Calculations on Ag2Cu2O6Te (C2/m, monoclinic) (at a temperature of 300 K) with DFT-r2SCAN yield a κL,a of 4.2 W/m-K, a κL,b of 6.7 W/m-K and a κL along c of 6.4 W/m-K. Calculations on AsBaBiO5 (P-1, triclinic) (at a temperature of 600 K) with DFT-r2SCAN yield a lattice thermal conductivity of 1.3 W/m-K, a lattice contribution to thermal conductivity in the isotopically pure limit of 1.3 W/m-K, a lattice thermal conductivity at a grain size of 100 nm of 1.2 W/m-K, a lattice component of thermal diffusivity of 0.59 mm²/s, a volumetric heat capacity at constant volume of 2.23 MJ/(m³ K) and a specific-heat-weighted anharmonic phonon linewidth in percent of frequency of 6.6. With DFT-r2SCAN, we obtain for O5Sc2Si (I41/amd, tetragonal) (at a temperature of 600 K) a κL,a of 6.1 W/m-K, a κL,b of 6.1 W/m-K and a κL along c of 2.9 W/m-K. Calculations on Ba2Cu2S5U (C2/m, monoclinic) (at a temperature of 300 K) with DFT-r2SCAN yield a κL,a of 1.8 W/m-K, a κL,b of 2.9 W/m-K and a κL along c of 2.0 W/m-K. Calculations on As2O6Pb (P-31m, trigonal) (at a temperature of 300 K) with DFT-r2SCAN yield a κL,a of 10 W/m-K, a κL,b of 10 W/m-K and a κL along c of 3.4 W/m-K. With DFT-r2SCAN, we obtain for Li2VO2(PO4) (Pna21) (at 300 K) a lattice thermal conductivity of 2.3 W/m-K, a lattice contribution to thermal conductivity in the isotopically pure limit of 2.3 W/m-K, a lattice thermal conductivity at a grain size of 100 nm of 2.0 W/m-K, a lattice component of thermal diffusivity of 0.84 mm²/s and a volumetric heat capacity at constant volume of 2.76 MJ/(m³ K). Calculations on B2CrInO6 (R-3, rhombohedral) (at a temperature of 600 K) with r²SCAN+U yield a κL,a of 10 W/m-K, a κL,b of 10 W/m-K and a κL along c of 8.3 W/m-K. With r²SCAN+rVV10, we obtain for orthorhombic inverse perovskite OSiSr3 (at a temperature of 300 K) a lattice thermal conductivity of 2.8 W/m-K, a lattice contribution to thermal conductivity in the isotopically pure limit of 2.8 W/m-K, a lattice thermal conductivity at a grain size of 100 nm of 2.2 W/m-K, a lattice component of thermal diffusivity of 1.8 mm²/s, a volumetric heat capacity at constant volume of 1.53 MJ/(m³ K) and a specific-heat-weighted anharmonic phonon linewidth in percent of frequency of 2.7. With r²SCAN+rVV10, we obtain for BaSm2S4 (Pnma) (at 600 K) a κL,a of 0.92 W/m-K, a κL,b of 2.2 W/m-K and a κL along c of 1.2 W/m-K. With r²SCAN+rVV10, we obtain for NaSnN (P63mc) (at 300 K) a lattice thermal conductivity of 16 W/m-K, a lattice contribution to thermal conductivity in the isotopically pure limit of 17 W/m-K, a lattice thermal conductivity at a grain size of 100 nm of 10 W/m-K, a lattice component of thermal diffusivity of 7.6 mm²/s, a volumetric heat capacity at constant volume of 2.07 MJ/(m³ K) and a specific-heat-weighted anharmonic phonon linewidth in percent of frequency of 1.1. Calculations on O3-NaScO2 (R-3m) (at 300 K) with DFT-r2SCAN yield a lattice thermal conductivity of 13 W/m-K, a lattice contribution to thermal conductivity in the isotopically pure limit of 13 W/m-K, a lattice thermal conductivity at a grain size of 100 nm of 9.5 W/m-K, a lattice component of thermal diffusivity of 4.4 mm²/s, a volumetric heat capacity at constant volume of 2.85 MJ/(m³ K) and a specific-heat-weighted anharmonic phonon linewidth in percent of frequency of 1.7. Calculations on Mg2Ni2Ta2O9 (P-3c1) (at 600 K) with r²SCAN+U yield a κL,a of 3.9 W/m-K, a κL,b of 3.9 W/m-K and a κL along c of 4.0 W/m-K. Calculations on BaCuInSe3 (Cmcm, orthorhombic) (at a temperature of 300 K) with r²SCAN+rVV10 yield a lattice thermal conductivity of 1.2 W/m-K, a lattice contribution to thermal conductivity in the isotopically pure limit of 1.2 W/m-K, a lattice thermal conductivity at a grain size of 100 nm of 0.97 W/m-K, a lattice component of thermal diffusivity of 0.70 mm²/s, a volumetric heat capacity at constant volume of 1.64 MJ/(m³ K) and a specific-heat-weighted anharmonic phonon linewidth in percent of frequency of 5.1. With DFT-r2SCAN, we obtain for Li7NbO6 (R3) (at 300 K) a lattice thermal conductivity of 3.8 W/m-K, a lattice contribution to thermal conductivity in the isotopically pure limit of 3.8 W/m-K, a lattice thermal conductivity at a grain size of 100 nm of 3.1 W/m-K, a lattice component of thermal diffusivity of 1.2 mm²/s, a volumetric heat capacity at constant volume of 3.24 MJ/(m³ K) and a specific-heat-weighted anharmonic phonon linewidth in percent of frequency of 4.7. With DFT-r2SCAN, we obtain for CuSeO4·H2O (P-1, triclinic) (at a temperature of 300 K) a κL,a of 3.4 W/m-K, a κL,b of 3.0 W/m-K and a κL along c of 3.2 W/m-K. With DFT-r2SCAN, we obtain for Ca2V2O7 (P-1) (at 600 K) a lattice thermal conductivity of 1.7 W/m-K, a lattice contribution to thermal conductivity in the isotopically pure limit of 1.7 W/m-K, a lattice thermal conductivity at a grain size of 100 nm of 1.6 W/m-K, a lattice component of thermal diffusivity of 0.58 mm²/s, a volumetric heat capacity at constant volume of 2.87 MJ/(m³ K) and a specific-heat-weighted anharmonic phonon linewidth in percent of frequency of 7.2. Calculations on wolframite InO4Ta (at a temperature of 300 K) with DFT-r2SCAN yield a lattice thermal conductivity of 13 W/m-K, a lattice contribution to thermal conductivity in the isotopically pure limit of 13 W/m-K, a lattice thermal conductivity at a grain size of 100 nm of 7.7 W/m-K, a lattice component of thermal diffusivity of 4.9 mm²/s, a volumetric heat capacity at constant volume of 2.60 MJ/(m³ K) and a specific-heat-weighted anharmonic phonon linewidth in percent of frequency of 1.4. With r²SCAN+rVV10, we obtain for MgHgSe2 (Pmn21) (at 300 K) a κL,a of 1.6 W/m-K, a κL,b of 0.56 W/m-K and a κL along c of 1.3 W/m-K. With DFT-r2SCAN, we obtain for Gd2O6W (P2/c, monoclinic) (at a temperature of 300 K) a lattice thermal conductivity of 4.2 W/m-K, a lattice contribution to thermal conductivity in the isotopically pure limit of 4.2 W/m-K, a lattice thermal conductivity at a grain size of 100 nm of 2.9 W/m-K, a lattice component of thermal diffusivity of 1.7 mm²/s, a volumetric heat capacity at constant volume of 2.49 MJ/(m³ K) and a specific-heat-weighted anharmonic phonon linewidth in percent of frequency of 2.1. With DFT-r2SCAN, we obtain for Ti3W (Fm-3m, cubic) (at a temperature of 600 K) (remark: metallic, and in good metals electrons carry most of the heat; the lattice part leaves out scattering by electrons, so may be too high) a lattice thermal conductivity of 3.1 W/m-K, a lattice contribution to thermal conductivity in the isotopically pure limit of 3.1 W/m-K, a lattice thermal conductivity at a grain size of 100 nm of 2.8 W/m-K, a lattice component of thermal diffusivity of 1.2 mm²/s, a volumetric heat capacity at constant volume of 2.47 MJ/(m³ K) and a specific-heat-weighted anharmonic phonon linewidth in percent of frequency of 4.1. With DFT-r2SCAN, we obtain for CaZnSiO4·H2O (Cc) (at 300 K) a κL,a of 4.7 W/m-K, a κL,b of 3.6 W/m-K and a κL along c of 5.0 W/m-K. With DFT-r2SCAN, we obtain for AgO13Sb5 (Cmcm, orthorhombic) (at a temperature of 600 K) a lattice thermal conductivity of 1.9 W/m-K, a lattice contribution to thermal conductivity in the isotopically pure limit of 1.9 W/m-K, a lattice thermal conductivity at a grain size of 100 nm of 1.8 W/m-K, a lattice component of thermal diffusivity of 0.64 mm²/s, a volumetric heat capacity at constant volume of 2.94 MJ/(m³ K) and a specific-heat-weighted anharmonic phonon linewidth in percent of frequency of 4.0. Calculations on Ge3O25P6Si2 (P-31c, trigonal) (at a temperature of 300 K) with DFT-r2SCAN yield a lattice thermal conductivity of 2.7 W/m-K, a lattice contribution to thermal conductivity in the isotopically pure limit of 2.7 W/m-K, a lattice thermal conductivity at a grain size of 100 nm of 2.1 W/m-K, a lattice component of thermal diffusivity of 1.4 mm²/s, a volumetric heat capacity at constant volume of 1.99 MJ/(m³ K) and a specific-heat-weighted anharmonic phonon linewidth in percent of frequency of 2.5. Calculations on Co2MnSe4 (C2/m, monoclinic) (at a temperature of 600 K) with DFT-r2SCAN (remark: metallic, and in good metals electrons carry most of the heat; the lattice part leaves out scattering by electrons, so may be too high) yield a lattice thermal conductivity of 2.0 W/m-K, a lattice contribution to thermal conductivity in the isotopically pure limit of 2.1 W/m-K, a lattice thermal conductivity at a grain size of 100 nm of 1.8 W/m-K, a lattice component of thermal diffusivity of 0.91 mm²/s, a volumetric heat capacity at constant volume of 2.25 MJ/(m³ K) and a specific-heat-weighted anharmonic phonon linewidth in percent of frequency of 3.4. With DFT-r2SCAN, we obtain for CaO4U (R-3m, rhombohedral) (at a temperature of 600 K) a lattice thermal conductivity of 5.2 W/m-K, a lattice contribution to thermal conductivity in the isotopically pure limit of 5.2 W/m-K, a lattice thermal conductivity at a grain size of 100 nm of 4.3 W/m-K, a lattice component of thermal diffusivity of 1.7 mm²/s, a volumetric heat capacity at constant volume of 3.05 MJ/(m³ K) and a specific-heat-weighted anharmonic phonon linewidth in percent of frequency of 4.1. Calculations on La3BiO3 (C2/m) (at 600 K) with DFT-r2SCAN yield a κL,a of 1.0 W/m-K, a κL,b of 1.7 W/m-K and a κL along c of 0.95 W/m-K. With r²SCAN+rVV10, we obtain for α-Mg3Sb2 (at a temperature of 300 K) a lattice thermal conductivity of 1.6 W/m-K, a lattice contribution to thermal conductivity in the isotopically pure limit of 1.6 W/m-K, a lattice thermal conductivity at a grain size of 100 nm of 1.3 W/m-K, a lattice component of thermal diffusivity of 1.0 mm²/s, a volumetric heat capacity at constant volume of 1.51 MJ/(m³ K) and a specific-heat-weighted anharmonic phonon linewidth in percent of frequency of 6.0. In the lab, Mg3Sb2 (P-3m1) shows a thermal conductivity of 1.4 W/(m K) (300 K, lattice part, undoped p-type, approximate). Calculations on Ba2SSe (R-3m, rhombohedral) (at a temperature of 300 K) with r²SCAN+rVV10 yield a lattice thermal conductivity of 5.3 W/m-K, a lattice contribution to thermal conductivity in the isotopically pure limit of 5.4 W/m-K, a lattice thermal conductivity at a grain size of 100 nm of 3.5 W/m-K, a lattice component of thermal diffusivity of 4.5 mm²/s, a volumetric heat capacity at constant volume of 1.17 MJ/(m³ K) and a specific-heat-weighted anharmonic phonon linewidth in percent of frequency of 1.6. Calculations on CrHLaO5 (P21/c, monoclinic) (at a temperature of 300 K) with DFT-r2SCAN yield a lattice thermal conductivity of 1.6 W/m-K, a lattice contribution to thermal conductivity in the isotopically pure limit of 1.6 W/m-K, a lattice thermal conductivity at a grain size of 100 nm of 1.5 W/m-K, a lattice component of thermal diffusivity of 0.72 mm²/s and a volumetric heat capacity at constant volume of 2.22 MJ/(m³ K). With DFT-r2SCAN, we obtain for C2NaO2 (P21/c, monoclinic) (at a temperature of 300 K) a κL,a of 1.5 W/m-K and a κL along c of 1.3 W/m-K. Calculations on BaCaO2 (Pnma, orthorhombic) (at a temperature of 600 K) with DFT-r2SCAN yield a κL,a of 1.7 W/m-K, a κL,b of 2.4 W/m-K and a κL along c of 1.8 W/m-K. Calculations on Gd4S12Si3 (R3c, rhombohedral) (at a temperature of 300 K) with DFT-r2SCAN yield a κL,a of 0.45 W/m-K, a κL,b of 0.45 W/m-K and a κL along c of 0.90 W/m-K.